Calculated properties

Within r2SCAN, ZrFe2Ge2 (zirconium iron germanide) in I4/mmm, #139 is found to have a bulk modulus K of 142 GPa. CdGeO3 in C2/c, #15 was studied in HSE06, where its E_form equals -1.51 eV/atom. Cu2ZnIrO6 (copper zinc iridium oxide) in P1, #1 was studied in r2SCAN, where its average on-site plus induced spin moment μs per Ir equals 2.08 μ_B. Within r2SCAN, Ca5CrN5 (calcium chromium nitride) in C2/m, #12 is found to have an electron effective mass along the b axis of 0.48 m_0, an electron effective mass along a direction 3° from the reciprocal axis c* of 0.91 m_0 and an electron effective mass at 3° from the a axis of 1.5 m_0. Mg2Mn3AlS8 (magnesium manganese aluminum sulfide) in C2/m, #12 was studied in r2SCAN, where its normalized volume derivative of the magnetic moment, (V/M)(dM/dV) equals 0.39 and its bulk modulus equals 76.5 GPa. An isolated S impurity in V2GaC MAX phase was studied in r2SCAN (remark: it replaces Ga; with a chemical potential of -0.66 eV for the replaced atom), where its dissolution energy from the elemental solute equals -0.30 eV. Within BEEF-vdW, B19 TiPd (+2.4% biaxial strain in the (100) plane, other dimensions held) is found to have a frequency of the lowest Γ-point optical mode (negative values denote imaginary frequencies) of 63.84 cm-1. Zr2Co3Zn intermetallic in R-3m, #166 was studied in r2SCAN, where its Zr magnetic moment equals -0.27 μ_B and its Co magnetic moment equals 1.66 μ_B. A Sr-on-La antisite defect in Ruddlesden-Popper SrLa2Al2O7 in I4/mmm, #139 was studied in r2SCAN with HSE06 band edges (remark: further charges may be stable), where its emission FWHM at 300 K for electron capture in charge state 0 equals 0.60 eV. Cd3InCr8S16 (cadmium indium chromium sulfide) in R3m, #160 was studied in r2SCAN, where its magnetic moment per atom equals 0.88 Bohr magnetons per atom. NaTmS2 (sodium thulium sulfide) in R-3m, #166 (at 300 K) was studied in r2SCAN, where its phonon frequency at 50% of cumulative κ_lat (grain size 100 nm) equals 79 cm-1 and its phonon frequency at 90% of cumulative κ_lat (grain size 100 nm) equals 162 cm-1. NaRu(PO4)2 in R-3, #148 was studied in r2SCAN shifted to the HSE06 gap, where its computed energy difference ΔE (absorption onset minus band gap) equals 0.07 eV, its threshold energy for direct absorption of 10 per micrometer equals 2.43 eV, its direct contribution to the absorption coefficient at 589 nm equals 0.55 per μm and its ideal solar cell efficiency for a 0.5 μm thick absorber with direct absorption only equals 19.4 %. Within LDA, Pt6AuBi in Fm-3m is found to have a density of states within about 0.2 eV of the Fermi energy of 0.877 states/eV per atom. Within r2SCAN, NbWMo intermetallic in Fmm2, #42 is found to have a free-carrier plasma energy without interband screening of 7.49 eV, a lowest unscreened intraband plasma energy over electric-field directions of 7.16 eV, a first (lowest) plasmon energy of 10.87 eV, a negative of the ratio of the real to the imaginary part of the permittivity at 633 nm of 0.15, a solar-weighted absorptance of an optically thick sample of 33 % and a T_vis of a 10 nm film of 17 %. KAlSi (potassium aluminum silicide) in P-6m2, #187 was studied in GAM, where its V/N equals 28.4 Å³ per atom. Within r2SCAN+rVV10 shifted to the HSE06 gap, BaLa2Te4 (barium lanthanum telluride) in Cmcm, #63 is found to have an index of refraction along a at a wavelength of 589 nm of 3.13, a refractive index along the b axis at 589 nm of 3.11 and a refractive index along the c axis at 589 nm of 3.06. In vacancy in AgZn2InS4 in I-42m (in the growth that favours it most) was studied in r2SCAN with HSE06 band edges (remark: further charges may be stable), where its E_f(q = +3, EF = E_VBM) equals 1.57 eV, its E_f(q = +2, EF = E_VBM) equals 1.26 eV, its E_f(q = +1, EF = E_VBM) equals 1.68 eV, its E_f(q = 0, EF = E_VBM) equals 2.52 eV, its E_f(q = -1, EF = E_VBM) equals 3.52 eV and its E_f(q = -2, EF = E_VBM) equals 4.90 eV. Within r2SCAN+D3(BJ), ordered GaTe0.5S0.5 in P-3m1, #164 is found to have an a-axis lattice constant of 3.841 Å, a c-axis length of 16.15 Å, a D_calc of 4.814 g cm⁻³, an average nearest-neighbor distance of 2.461 Å, a shortest S–neighbor distance in the first coordination shell of 2.408 Å and a longest S bond length in the first coordination shell of 2.408 Å. La3NbO7 (lanthanum niobium oxide) in Cmcm, #63 was studied in GW (G0W0@r2SCAN), where its computed minimum direct band gap equals 4.95 eV, its quasiparticle residue at the top of the valence band equals 0.76, its renormalisation factor Z at the conduction-band minimum equals 0.79, its computed electronic band gap Eg with SOC included equals 4.85 eV and its computed min. direct gap (incl. SOC) equals 4.94 eV. As measured, La3NbO7 (phase not stated) has a band gap of 3.9 eV (powder). Within r2SCAN, NbOF3 in P2_12_12_1, #19 is found to have a Frohlich coupling strength for holes of 7.19 and a mean energy of the longitudinal polar phonons of 66 meV. Y3RhAg2 intermetallic in P-3m1, #164 was studied in r2SCAN, where its G equals 29.1 GPa, its E-modulus equals 78.4 GPa, its Poisson's ratio ν equals 0.35, its D_calc equals 7.24 g cm⁻³, its bulk modulus equals 85.4 GPa and its universal anisotropy factor AU equals 0.07. Ta2Rh5Ge (tantalum rhodium germanide) in P4/mmm, #123 was studied in r2SCAN, where its D_calc equals 13.46 g cm⁻³, its energy above the lowest-energy combination of other phases equals 73 meV/atom, its cohesive energy (E_coh) equals 6.43 eV/atom and its N(EF) equals 0.58 per eV per atom. Cu2CrSe4 (copper chromium selenide) in P-42m, #111 was studied in r2SCAN+rVV10, where its bulk modulus K equals 30 GPa. The (0001) surface of KMgAsO4 in R-3 was studied in r2SCAN, where its VBM depth below vacuum equals 5.44 eV. cubic Sc2O3 in Ia-3, #206 was studied in revPBE, where its elastic stiffness coefficient c33 equals 255 GPa, its elastic stiffness coefficient c44 equals 80.6 GPa and its elastic stiffness coefficient c66 equals 80.6 GPa. Within MS2, MgRh2CoC (magnesium rhodium cobalt carbide) in P4/mmm, #123 is found to have a density of states within about 0.2 eV of the Fermi energy of 0.358 states/eV per atom, a near-EF spin polarization of -51.31 % and a maximum atom-resolved spin moment of 1.175 μ_B. NiPdTaTe3 (nickel palladium tantalum telluride) in P2_1/m, #11 was studied in r2SCAN+rVV10, where its R(450 nm) equals 42 %, its R(550 nm) equals 41 %, its R(633 nm) equals 40 % and its R(650 nm) equals 40 %. K2MnCl2F2 in I4/mmm, #139 was studied in HSE06, where its highest Mn on-site moment magnitude within atom-centered spheres equals 4.28 μ_B. Within r2SCAN+rVV10, Ta2IrSe6 in C2/m is found to have a PDOS(EF) of iridium 5d orbitals per eV per atom of Ir of 0.12, a PDOS(EF) of tantalum 5d orbitals per eV per atom of Ta of 0.44 and a PDOS(EF) of selenium 4p orbitals per eV per atom of Se of 0.079. Cr2Ni9Cu intermetallic in P4/mmm, #123 was studied in r2SCAN + spin-orbit coupling, where its magnetocrystalline anisotropy constant equals 0.10 MJ/m³, its magnetocrystalline anisotropy energy equals 0.028 meV per magnetic atom and its spin magnetization equals 0.30 T. Within r2SCAN, Ta3VO8 in Cm is found to have an E_form of -2.86 eV/atom. AgCo2F12 in P-1 was studied in r2SCAN+U+rVV10, where its V/N equals 12.1 Å³ per atom.